DFT results

## C<sub>13</sub>H<sub>16</sub>O<sub>5</sub> in C2
r²SCAN+rVV10 results
distance to the next valence band: 0.08 eV

## ZrSeS in P3m1
r²SCAN+rVV10 results
distance to the next valence band: 0.00 eV